Computed values

Within HSE06, Ca3PdAl3Ge2 (space group P31m, #157) is found to have a mean density of states in a window of roughly ±0.4 eV centred on EF of 0.312 states/eV per atom.